{"compound": "Ir2PtMn", "space_group": "Pmmm", "method": "DFT-r2SCAN", "total moment μ_tot [μB per formula unit]": 0.00}
{"compound": "Hf2Zn2GeSi", "space_group": "Pmn21", "method": "DFT-r2SCAN", "total moment μ_tot [μB per formula unit]": 0.00}
{"compound": "HfVO4", "space_group": "Pc", "method": "WC", "remark": "another spin order may be lower", "total moment μ_tot [μB per formula unit]": 1.00}
{"compound": "In2SnTe", "space_group": "I-42d", "method": "HSEsol", "total moment μ_tot [μB per formula unit]": 0.00}
{"compound": "CsLuCdTe3", "space_group": "Cmcm", "method": "DFT-PBE", "total moment μ_tot [μB per formula unit]": 0.00}
{"compound": "Ca4CoO6", "space_group": "R-3c", "method": "r2SCAN+U", "total moment μ_tot [μB per formula unit]": 0.00}
{"compound": "MnVO2", "space_group": "R-3m", "method": "DFT-r2SCAN", "total moment μ_tot [μB per formula unit]": 0.00}
{"compound": "Ti3Nb3Pb2", "space_group": "R32", "method": "MS0", "remark": "another spin order may be lower", "total moment μ_tot [μB per formula unit]": 1.85}
{"compound": "CsTl4F5", "space_group": "R-3m", "method": "DFT-HSE06", "total moment μ_tot [μB per formula unit]": 0.00}
{"compound": "Sr12Al14O33", "space_group": "P1", "method": "DFT-r2SCAN", "total moment μ_tot [μB per formula unit]": 0.00}
{"compound": "Y3Co7B2", "space_group": "R-3m", "method": "DFT-r2SCAN", "total moment μ_tot [μB per formula unit]": 0.00}
{"compound": "Ba3Ga2O6", "space_group": "P21/c", "method": "DFT-r2SCAN", "total moment μ_tot [μB per formula unit]": 0.00}
{"compound": "RhPd3", "space_group": "I4/mmm", "method": "LDA+SOC", "total moment μ_tot [μB per formula unit]": 1.07}
{"compound": "Mg4CoV3P16O48", "space_group": "P-1", "method": "r2SCAN+U", "remark": "the magnetic order is undecided", "total moment μ_tot [μB per formula unit]": 6.00}
{"compound": "AgCuWTe4", "space_group": "I222", "method": "DFT-r2SCAN", "total moment μ_tot [μB per formula unit]": 0.00}
{"compound": "γ-InSe", "method": "r2SCAN+rVV10", "total moment μ_tot [μB per formula unit]": 0.00}
{"compound": "CuNiCo4", "space_group": "F-43m", "method": "DFT-r2SCAN", "remark": "another spin order may be lower", "total moment μ_tot [μB per formula unit]": 8.33}
{"compound": "HeCoF3", "space_group": "I4/mcm", "method": "r2SCAN+U", "total moment μ_tot [μB per formula unit]": 0.00}
{"compound": "Y5Pd2Ga", "space_group": "I4/mcm", "method": "DFT-r2SCAN", "total moment μ_tot [μB per formula unit]": 0.68}
{"compound": "LaGeSbO6", "space_group": "P312", "method": "DFT-r2SCAN", "total moment μ_tot [μB per formula unit]": 0.00}
{"compound": "KBa5Fe7O16", "space_group": "I-4", "method": "r2SCAN+U", "total moment μ_tot [μB per formula unit]": 5.00}
{"compound": "La3MnSi5", "space_group": "Imma", "method": "DFT-r2SCAN", "total moment μ_tot [μB per formula unit]": 0.00}
{"compound": "CuUO4", "space_group": "P21/c", "method": "r2SCAN+U", "total moment μ_tot [μB per formula unit]": 0.00}
{"compound": "BiNiO3", "space_group": "R3m", "method": "MS-B86bl", "remark": "another spin order may be lower", "total moment μ_tot [μB per formula unit]": 1.0}
{"compound": "Li4CrNbW2O12", "space_group": "P1", "method": "r2SCAN+U", "total moment μ_tot [μB per formula unit]": 0.00}
{"compound": "MgHgSi2P4", "space_group": "I-4", "method": "r2SCANh", "total moment μ_tot [μB per formula unit]": 0.00}
{"compound": "Ca3VBr8", "space_group": "R-3m", "method": "r2SCAN+U+rVV10", "total moment μ_tot [μB per formula unit]": 0.00}
{"compound": "Ti2RuSi", "space_group": "Fm-3m", "method": "DFT-r2SCAN", "total moment μ_tot [μB per formula unit]": 0.00}
{"compound": "Pr2NiSn6", "space_group": "Cmmm", "method": "DFT-r2SCAN", "remark": "4f moments left out", "total moment μ_tot [μB per formula unit]": 0.00}
{"compound": "Ba2CoSbO6", "space_group": "I4/mmm", "method": "r2SCAN+U", "total moment μ_tot [μB per formula unit]": 0.00}
{"compound": "Li2Mg4Ni9P3", "space_group": "R-3m", "method": "DFT-r2SCAN", "total moment μ_tot [μB per formula unit]": 0.00}
{"compound": "NaLaS2", "space_group": "R-3m", "method": "HSEsol", "total moment μ_tot [μB per formula unit]": 0.00}